DFT results

Cu₄SrP₃ (P4/mmm) / DFT (r2SCAN) / nearest-neighbour spacing d(P–P) 2.30 angstrom / shortest Cu–P distance 2.40 angstrom / shortest Sr–P distance 3.10 angstrom